First-principles data

| compound | symmetry | functional | result |
|---|---|---|---|
| Ca4Bi6O13 | Amm2 | r²SCAN | largest longitudinal e 0.82 C/m²; largest longitudinal d 11.2 pC/N; largest shear d 20.7 pC/N; size of hydrostatic d 7.5 pC/N; largest longitudinal g 74.4 mV m/N; largest thickness coupling k2 4.4 % |
| monoclinic La13Gd3O24 | C2, no. 5 | r2SCAN and HSE06 | largest longitudinal e 0.08 C/m²; largest longitudinal d 0.5 pC/N; largest shear d 0.9 pC/N; size of hydrostatic d 0.4 pC/N; largest longitudinal g 3.2 mV m/N; largest thickness coupling k2 0.0 % |
| Ca7NbSi4O17F | Pc | r²SCAN | largest longitudinal e 0.72 C/m²; largest longitudinal d 7.8 pC/N; largest shear d 15.4 pC/N; size of hydrostatic d 1.2 pC/N; largest longitudinal g 65.1 mV m/N; largest thickness coupling k2 2.7 % |
| triclinic TaSeO5 | P1, no. 1 | r²SCAN | largest longitudinal e 0.74 C/m²; largest thickness coupling k2 8.5 %; largest clamped film e31f 0.95 C/m²; largest harvesting figure 6.2 GPa |
| triclinic Cu2Mg(PO4)2 | P1, no. 1 | r2SCAN and HSE06 | largest longitudinal e 0.58 C/m²; largest longitudinal d 6.3 pC/N; largest shear d 9.9 pC/N; size of hydrostatic d 5.9 pC/N; largest longitudinal g 91.2 mV m/N; largest thickness coupling k2 4.7 % |
| zinc-blende MgSe | - | r2SCAN+rVV10 and r2SCAN | largest longitudinal e 0.28 C/m²; largest longitudinal d 5.5 pC/N; largest shear d 9.5 pC/N; size of hydrostatic d 0.0 pC/N; largest longitudinal g 90.1 mV m/N; largest thickness coupling k2 1.6 % |
| BeSnSb2 | I-42d | r2SCAN+rVV10 and r2SCAN | largest longitudinal e 0.02 C/m²; largest longitudinal d 0.2 pC/N; largest shear d 0.5 pC/N; size of hydrostatic d 0.0 pC/N; largest longitudinal g 1.6 mV m/N; largest thickness coupling k2 0.0 % |
| monoclinic KGdGeS4 | P21, no. 4 | r2SCAN+rVV10 and HSE06 | largest longitudinal e 0.33 C/m²; largest longitudinal d 5.0 pC/N; largest shear d 8.6 pC/N; size of hydrostatic d 2.1 pC/N; largest longitudinal g 50.8 mV m/N; largest thickness coupling k2 1.6 % |
| triclinic BaTa2F12 | P1, no. 1 | r²SCAN | largest longitudinal e 0.47 C/m²; largest longitudinal g 400 mV m/N; largest thickness coupling k2 5.6 %; largest shear thickness coupling k2 10.1 %; largest clamped film e31f 0.40 C/m²; largest harvesting figure 3.0 GPa |
| monoclinic CuMnGaS3 | Cm, no. 8 | r2SCAN and HSE06 | largest longitudinal e 0.20 C/m²; largest longitudinal d 2.3 pC/N; largest shear d 4.6 pC/N; size of hydrostatic d 0.8 pC/N; largest longitudinal g 31.5 mV m/N; largest thickness coupling k2 0.4 % |
| tetragonal Cd2GeSiP4 | I-4, no. 82 | r²SCAN | largest longitudinal e 0.11 C/m²; largest longitudinal d 1.0 pC/N; largest shear d 3.0 pC/N; size of hydrostatic d 0.0 pC/N; largest longitudinal g 9.2 mV m/N; largest thickness coupling k2 0.1 % |
| cubic Rb3BiO3 | P213, no. 198 | r²SCAN | largest longitudinal e 0.11 C/m²; largest longitudinal d 5.6 pC/N; largest shear d 9.6 pC/N; size of hydrostatic d 0.0 pC/N; largest longitudinal g 82.4 mV m/N; largest thickness coupling k2 0.6 % |